First-principles data

According to vdW-DF3-opt2, a neutral sulfur-on-germanium antisite (S_{Ge}) in RhAgGeS4 (Imma, #74) (supercell size: 28 atoms, reference: pure elements) has an E_form of 2.2 eV.
According to SOGGA, Bi2HgInSb2 (Pm, #6) has an average volume per atom of 29 Å³/atom.
At the hybrid DFT (HSE06) level, Sc2La3P4As (Immm, #71) shows an average volume per atom of 25 Å³/atom.
According to r²SCAN+rVV10, C17H13CuN3O6 (C2, #5) has a stiffness coefficient c11 of 22.8 GPa, a stiffness coefficient c12 of 11.0 GPa, a stiffness coefficient c13 of 13.7 GPa, a stiffness coefficient c22 of 141 GPa, a stiffness coefficient c23 of 14.1 GPa and a stiffness coefficient c33 of 27.3 GPa.